Task: estimate the r2SCAN meta-GGA result for Al2SnN in P63/mmc (on the lattice of Sc2SnN).
Answer: DOS within ~0.2 eV of EF 0.461 states/eV per atom

Q: What does PBEsol+DMFT at 600 K, paramagnetic give for MoN in P63/mmc?
A: The m*/m_DFT from DMFT is 1.12, the Sommerfeld coefficient γ per formula unit from DMFT is 1.9 mJ/(mol K²), the DMFT local moment μ_loc (instantaneous) is 1.67 μB, the long-time local moment from DMFT is 0.08 μB and the energy gap from paramagnetic DMFT is 0.0 eV.
Experimentally, MoN (hexagonal, ordered, P63mc) has a band gap of 0 eV (a metal, no gap).

Task: estimate the HSE06 hybrid DFT result for BaIrH5 in Pna21, No. 33.
Answer: computed lowest direct bandgap 3.79 eV, computed Eg (with SOC) 3.43 eV and computed Eg^dir (with SOC) 3.58 eV

Task: estimate the r2SCAN meta-GGA result for Ta2Mn in I4/mcm.
Answer: DOS within ~0.4 eV of EF 0.959 states/eV per atom, spin polarization near EF -5.46 %, maximum phonon frequency at Γ (simulation cell) 293.0 cm-1 and maximum local spin moment 1.997 μB

Q: What does r2SCAN meta-GGA give for NiPt in P63/mmc?
A: The mean atomic volume is 13.3 A^3/atom.

Q: What does r2SCAN+U give for manganese(II) selenite (MnSeO3) in Pnma, No. 62?
A: The Néel temperature TN is 39 K, the TMF is 53 K, the paramagnetic Curie temperature θp is -54 K, the total magnon bandwidth W_mag is 5.6 meV and the maximum spin wave speed c_max is 2.1 km s⁻¹.
In the lab, it shows a Néel temperature of 51 K (orthorhombic, distorted perovskite type, also weak ferromagnetism below TN) and a Curie-Weiss temperature of -80 K (orthorhombic, distorted perovskite type).

Q: What does HISS+SOC give for Mg2CuGaSe4 in I-42m, No. 121 (+2.4% uniaxial strain along [110], other dimensions held)?
A: The computed minimum direct energy gap is 2.512 eV.

Q: What does r2SCAN meta-GGA give for Zr6NiSi2 in P-62m?
A: The imaginary part of the interband dielectric function at 0.5 eV is 74, the imaginary part of the interband dielectric function at 0.75 eV is 43, the imaginary part of the interband dielectric function at 1 eV is 32, the imaginary part of the interband dielectric function at 1.25 eV is 29, the imaginary part of the interband dielectric function at 1.5 eV is 29 and the imaginary part of the interband dielectric function at 2 eV is 19.

Task: estimate the GGA-PBEsol result for CrW3 in Immm, No. 71.
Answer: DOS within ~0.4 eV of EF 0.597 states/eV per atom

Q: What does r2SCAN meta-GGA give for CePt4In in F-43m, No. 216?
A: The magnetic moment per atom is 0.00 μB per atom.

Task: estimate the HSE06 with spin–orbit coupling result for p-type conduction in MgCd2ZnTe4 in I-4, No. 82.
Answer: thermoelectric power (TEP) at 600 K with doping of 1e+18 per cubic centimetre 577 μV/K, thermoelectric power (TEP) at 600 K with doping of 1e+19 per cubic centimetre 380 μV/K, thermoelectric power (TEP) at 600 K with doping of 1e+20 per cubic centimetre 193 μV/K and thermoelectric power (TEP) at 600 K with doping of 1e+21 per cubic centimetre 68 μV/K

Q: What does r2SCAN meta-GGA give for ordered Ni3Ge0.5Si0.5 in P4/mmm, No. 123?
A: The hyperbolic window width is 0.00 eV and the mean ε2 over 800–2500 nm (interband only, no Drude term) is 38.

Task: estimate the MACE-MPA-0 (machine-learned potential) result for Heusler TiCo2Si.
Answer: lowest zone-center optical phonon frequency (negative if imaginary) 197.3 cm-1

Task: estimate the r2SCAN+U result for BaMn(PO4)ClF in P21/c, No. 14.
Answer: elastic stiffness constant C11 105 GPa, elastic stiffness constant C12 42.8 GPa, elastic stiffness constant C13 49.4 GPa, elastic stiffness constant C22 155 GPa, elastic stiffness constant C23 83.6 GPa and elastic stiffness constant C33 172 GPa

Task: estimate the r2SCAN+rVV10 result for Sc5Ga2Sb in Cmcm, No. 63.
Answer: bulk modulus B 80 GPa

Task: estimate the r2SCAN meta-GGA result for CdGeAsP in Cc (remark: signs depend on the cell's orientation).
Answer: d11 -0.7 pC/N, d12 0.0 pC/N, d13 0.3 pC/N, d15 -2.0 pC/N, d24 2.2 pC/N and d26 1.5 pC/N

Task: estimate the r2SCAN shifted to the HSE06 gap result for CdSO3-II in P21/c.
Answer: lowest photon energy with direct absorption coefficient α_dir ≥ 1 μm⁻¹ 5.09 eV, computed energy difference ΔE (absorption onset minus band gap) 0.13 eV, lowest photon energy with direct absorption coefficient α_dir ≥ 10 μm⁻¹ 5.84 eV, α_dir(589 nm) 0.00 per μm and maximum theoretical PV efficiency for a 0.5-micrometer-thick absorber (direct absorption only) 0.0 %

Q: What does HSE06 hybrid DFT give for a Ga-on-Si substitution neighboring a Hf-on-Si substitution in alpha-quartz silicon(IV) oxide (remark: Ga_Si–Hf_Si(+1) has rearranged away from the named sites; the host may rearrange around Ga_Si–Hf_Si(+1))?
A: The total spin moment for q = +1 is 2 μB.

Q: What does r2SCAN+rVV10 with HSE06 band edges give for P63/mmc Ru(0001) on Pnnm InS(010) (remark: this method failed a lab check: a barrier's change between two metals on one substrate)?
A: The n-type Schottky barrier is 0.36 eV and the p-type Schottky barrier is 1.53 eV.

Task: estimate the r2SCAN meta-GGA result for Ba3Au4In4 in I-43m, No. 217.
Answer: minimum gold–indium bond distance d_min 2.68 Å and minimum barium–gold bond distance d_min 3.54 Å

Task: estimate the r2SCAN meta-GGA result for MgHf2C in P63/mmc, No. 194.
Answer: volume-normalised absorption cross-section of a small spherical particle in water over 400–700 nm 23 μm²/μm³ and volume-normalised absorption cross-section of a small spherical particle in water over 700–1350 nm 6.0 μm²/μm³

Task: estimate the optPBE-vdW result for Ge3AsO4F3 in R3, No. 146.
Answer: ΔEf -1.68 eV/atom

Task: estimate the r2SCAN+rVV10 with HSE06 band edges result for I4/m Nb5Te4(110) on R-3m NaHoS2(10-14) (remark: this method failed a lab check: a barrier's change between two metals on one substrate; 4f levels left out).
Answer: n-type Schottky barrier 1.00 eV and p-type Schottky barrier 2.11 eV

Q: What does r2SCAN+U give for Ca2FeNb2O8 in C2/c, No. 15?
A: The K/G is 2.65, the longitudinal wave velocity is 5.98 km s⁻¹, the transverse acoustic velocity is 3.00 km s⁻¹, the mean sound velocity vm is 3.36 km s⁻¹, the θ_Debye is 432 K and the minimum phonon thermal conductivity is 1.2 W/mK.

Task: estimate the r2SCAN meta-GGA result for YPt3Al9 in R32, No. 155.
Answer: Y 4d partial density of states at the Fermi level per eV per Y atom 0.33, Pt 5d partial density of states at the Fermi level per eV per Pt atom 0.069 and Al 3p partial density of states at the Fermi level per eV per Al atom 0.11

Task: estimate the r2SCAN meta-GGA result for Na2ZrS3 in C2/m, No. 12.
Answer: κL along a at 300 K (BTE, r2SCAN) 2.66 W/mK, phonon thermal conductivity along b at 300 K from r²SCAN Boltzmann transport calculations 2.26 W/mK, lattice thermal conductivity along the c axis at 300 K (BTE, r2SCAN) 1.75 W/mK, mean free path above which phonons carry half of the heat at 300 K (Boltzmann transport, r²SCAN) 18.6 nm, Tr(κL)/3 of the isotopically pure material at 300 K (BTE, r2SCAN functional) 2.19 W/mK and τ_4ph⁻¹/τ_tot⁻¹ for heat-carrying modes (r2SCAN-BTE, T = 300 K) 11.0 %

Q: What does r2SCAN meta-GGA give for the 121Sb Mössbauer spectrum of SbAs3 in Pmm2?
A: The Sb isomer shift relative to InSb is -3.09 mm/s, the antimony nuclear quadrupole coupling e²Qq is 2.71 mm/s, the antimony electric field gradient (Vzz) is -6.18 ×10²¹ V/m² and the η of the EFG at Sb is 0.58.

Q: What does r2SCAN shifted to the HSE06 gap give for CdGe(PO4)2 in C2/m, No. 12?
A: The lowest photon energy with direct absorption coefficient α_dir ≥ 1 μm⁻¹ is 6.47 eV, the computed energy difference ΔE (absorption onset minus band gap) is 1.61 eV, the lowest photon energy with direct absorption coefficient α_dir ≥ 10 μm⁻¹ is 6.98 eV, the α_dir(589 nm) is 0.00 per μm and the maximum theoretical PV efficiency for a 0.5-micrometer-thick absorber (direct absorption only) is 0.0 %.

Task: estimate the HSE06 with spin–orbit coupling result for Hf2Pt2GaSb in I-42d, No. 122.
Answer: undoped conductivity σ along lattice vector a divided by scattering time τ at 600 K 6.6e-05 ×10¹⁸ per Ω m s, undoped conductivity σ along lattice vector a divided by scattering time τ at 900 K 0.0062 ×10¹⁸ per Ω m s, undoped electrical conductivity over relaxation time along the c axis at 600 K 5.9e-05 ×10¹⁸ per Ω m s and undoped electrical conductivity over relaxation time along the c axis at 900 K 0.0054 ×10¹⁸ per Ω m s

Q: What does GGA-PBEsol give for Ag2CdVTe4 in I-42m, No. 121 (-1% uniaxial strain along [001])?
A: The lowest zone-center optical phonon frequency (negative if imaginary) is 29.56 cm-1.

Task: estimate the r2SCAN shifted to the HSE06 gap result for Cs2Na3InO4 in P21/c, No. 14.
Answer: RI (long-wavelength limit) 1.78, high-frequency dielectric constant ε∞ 3.15, RI at 589 nm 1.82, static electronic birefringence 0.017, double refraction for 589 nm light 0.019 and Abbe number 22

Q: What does r2SCAN meta-GGA give for Ti2Ta8Ir in C2/m, No. 12?
A: The magnetic moment per atom is 0.00 μB per atom.